DFT-PBEsol run on Co-Al compound CoAl5 in #10 finished: longitudinal acoustic velocity (polycrystalline average) = 7.199 km s⁻¹, speed of sound (shear waves, polycrystal) = 4.061 km s⁻¹, elastic Debye temperature θD = 553.6 K